| formula | symmetry | method | result |
|---|---|---|---|
| CaNb2S6 | P-1 | r2SCAN meta-GGA | net magnetisation per formula unit 0.02 Bohr magnetons |
| WOSCl6 | P1 | rev-vdW-DF2 | total spin moment 0.00 μB/formula unit |